First-principles data

With r2SCAN+rVV10 with HSE06 band edges, we obtain for Dy at the Hg position (Dy_Hg) in HgIn4As4Se (space group R3m, No. 160) (Δμ at the growth limit of lowest defect ΔHf) an energy of formation for net charge +1 with the electron chemical potential at the VBM of 0.78 eV and an energy of formation for net charge 0 with the electron chemical potential at the VBM of 1.08 eV.
With r2SCAN with HSE06 band edges, we obtain for N at the S position (N_S) in CuNbS3 (space group Pnma, No. 62) (growth environment most conducive to this defect, lattice site 4c (0.28, 0.25, 0.4)) (remark: further charges may be stable) an energy of formation for net charge +1 with the electron chemical potential at the VBM of 2.67 eV and an energy of formation for net charge -1 with the electron chemical potential at the VBM of 2.88 eV.
With r2SCAN+rVV10 with HSE06 band edges, we obtain for interstitial S (S_i) in RbDyS2 (space group R-3m, No. 166) (Δμ at the growth limit of lowest defect ΔHf) (remark: further charges may be stable) an energy of formation for net charge +2 with the electron chemical potential at the VBM of 0.64 eV, an energy of formation for net charge +1 with the electron chemical potential at the VBM of 1.09 eV, an energy of formation for net charge 0 with the electron chemical potential at the VBM of 1.53 eV and an energy of formation for net charge -2 with the electron chemical potential at the VBM of 7.57 eV.
With r2SCAN with HSE06 band edges, we obtain for Mg on Na's site in Na3Cd2AsO6 (space group C2/m) (site 4g at 0 0.34 0, in the growth that favours it most) an energy of formation for net charge +1 with the electron chemical potential at the VBM of -1.59 eV and an energy of formation for net charge -1 with the electron chemical potential at the VBM of 3.97 eV.
With r2SCAN with HSE06 band edges, we obtain for a vacant O site (Va_O) in magnesite (magnesium carbonate) (Δμ at the growth limit of lowest defect ΔHf) an energy of formation for net charge +2 with the electron chemical potential at the VBM of -2.22 eV, an energy of formation for net charge +1 with the electron chemical potential at the VBM of -0.13 eV, an energy of formation for net charge 0 with the electron chemical potential at the VBM of 2.71 eV, an energy of formation for net charge -1 with the electron chemical potential at the VBM of 8.96 eV and an energy of formation for net charge -2 with the electron chemical potential at the VBM of 16.69 eV.
Calculations on Mg at the Ga position (Mg_Ga) in CuAu-I Ga0.5Al0.5As (Δμ at the growth limit of lowest defect ΔHf) with r2SCAN with HSE06 band edges yield an energy of formation for net charge 0 with the electron chemical potential at the VBM of 1.16 eV and an energy of formation for net charge -1 with the electron chemical potential at the VBM of 1.20 eV.
With r2SCAN with HSE06 band edges, we obtain for interstitial O (O_i) in aluminium tantalate (space group C2/m, No. 12) (Δμ at the growth limit of lowest defect ΔHf) (remark: further charges may be stable) an energy of formation for net charge +2 with the electron chemical potential at the VBM of 0.81 eV, an energy of formation for net charge +1 with the electron chemical potential at the VBM of 0.98 eV, an energy of formation for net charge 0 with the electron chemical potential at the VBM of 2.78 eV, an energy of formation for net charge -1 with the electron chemical potential at the VBM of 5.75 eV and an energy of formation for net charge -2 with the electron chemical potential at the VBM of 8.68 eV.
Calculations on N on Se's site in Tl2HfSe3 (space group P21/m) (site 2e at 0.69 0.25 0.01, in the growth that favours it most) with r2SCAN+rVV10 with HSE06 band edges yield an energy of formation for net charge 0 with the electron chemical potential at the VBM of 1.05 eV and an energy of formation for net charge -1 with the electron chemical potential at the VBM of 1.05 eV.
With r2SCAN+rVV10 with HSE06 band edges, we obtain for As on P's site in Ba2In5P5 (space group Pnma) (site 4c at 0.08 0.25 0.44, in the growth that favours it most) an energy of formation for net charge 0 with the electron chemical potential at the VBM of 0.03 eV.
Calculations on N at the O position (N_O) in tetragonal scheelite bismuth orthovanadate (Δμ at the growth limit of lowest defect ΔHf) with r2SCAN with HSE06 band edges yield an energy of formation for net charge +3 with the electron chemical potential at the VBM of -1.13 eV, an energy of formation for net charge +2 with the electron chemical potential at the VBM of 0.16 eV, an energy of formation for net charge 0 with the electron chemical potential at the VBM of 3.35 eV and an energy of formation for net charge -1 with the electron chemical potential at the VBM of 4.44 eV.
With r2SCAN+rVV10 with HSE06 band edges, we obtain for a S antisite on the Cd site (S_Cd) in ordered CdTe0.75S0.25 (space group Pmn2_1, No. 31) (Wyckoff 2a (0, 0.83, 0.46), at the chemical potential limit that most favors the defect) (remark: further charges may be stable) an energy of formation for net charge +2 with the electron chemical potential at the VBM of 2.15 eV, an energy of formation for net charge +1 with the electron chemical potential at the VBM of 2.02 eV, an energy of formation for net charge 0 with the electron chemical potential at the VBM of 2.30 eV, an energy of formation for net charge -1 with the electron chemical potential at the VBM of 3.45 eV and an energy of formation for net charge -2 with the electron chemical potential at the VBM of 4.51 eV.
With r2SCAN with HSE06 band edges, we obtain for H at an interstitial site (H_i) in magnesium tetraphosphide (space group P2_1/c, No. 14) (Δμ at the growth limit of lowest defect ΔHf) (remark: further charges may be stable) an energy of formation for net charge +1 with the electron chemical potential at the VBM of 0.69 eV and an energy of formation for net charge -1 with the electron chemical potential at the VBM of 2.96 eV.